Computed values

Calculations on NbFe4P2 [P42/mnm] with r²SCAN yield an average interband dielectric loss factor ε″ over the 800–2500 nm band of 42. Calculations on NiPd4 [R-3m] with r²SCAN yield a width of the energy range where the principal components of Re ε differ in sign of 0.00 eV and an average interband dielectric loss factor ε″ over the 800–2500 nm band of 51. With r²SCAN shifted to the HSE06 gap, we obtain for Rb2Sr2TeO6 [C2/m] a long-wavelength refractive index of 1.70, an optical dielectric constant of 2.87, an optical constant n at 589 nm of 1.72, a birefringence Δn at long wavelengths of 0.036, a birefringence (λ = 589 nm) of 0.038 and an Abbe coefficient of 40. Calculations on CoSSn [#14] (temperature: 300 K) with r²SCAN yield a cutoff frequency for 50% of the phonon heat transport of 52 1/cm and a cutoff frequency for 90% of the phonon heat transport of 107 1/cm. Calculations on CdFNa$_{2}$O$_{4}$P [#62] with r²SCAN yield an optical dielectric constant of 2.58, an ε$_{ion}$ of 4.04, a refractive index of 1.61, an optical birefringence of 0.048, a below-gap reflectance of 0.054 and an α$_{el}$ of 9.26 Å³ per formula unit. With r²SCAN+rVV10, we obtain for amorphous Zr67Hf25Si8 oxide (remark: a learned potential made the glass; this method failed its lab check; its conductivities tend to be low) a κ at 300 K in the Allen-Feldman model of 0.947 W/m·K and a thermal diffusivity (300 K) of 0.374 mm²/s. With rev-vdW-DF2, we obtain for Ni$_{2}$PdZn$_{3}$ [#123] a density of states within about 0.2 eV of the Fermi energy of 0.332 states/eV per atom. Calculations on Li$_{2}$PbS$_{2}$Se$_{2}$Si [#5] with r²SCAN yield an E_above_hull of 21 meV atom⁻¹, an E$_{coh}$ of 3.71 eV per atom, a density ρ of 4.42 g/cm³ and a formation energy with SOC of -0.979 eV per atom. With r²SCAN+rVV10, we obtain for Mg(10-11)/HfSiO$_{4}$(100) a minimum distance across the interface d$_{min}$ of 1.95 Å and a potential step due to the interface dipole of 0.06 eV. With r²SCAN, we obtain for La$_{4}$OZn$_{2}$ [#139] an imaginary part of the interband dielectric function at 3 eV of 7.7 and an imaginary part of the interband dielectric function at 5 eV of 4.0. With r²SCAN, we obtain for In$_{3}$Mg$_{12}$Zn [#123] an imaginary part of the interband dielectric function at 0.5 eV of 108, an imaginary part of the interband dielectric function at 0.75 eV of 35, an imaginary part of the interband dielectric function at 1 eV of 48, an imaginary part of the interband dielectric function at 1.25 eV of 64, an imaginary part of the interband dielectric function at 1.5 eV of 28 and an imaginary part of the interband dielectric function at 2 eV of 12. Calculations on Cu2MnV3S8 [R3m] with r²SCAN+rVV10 yield a magnetic moment of 0.57 Bohr magnetons per atom.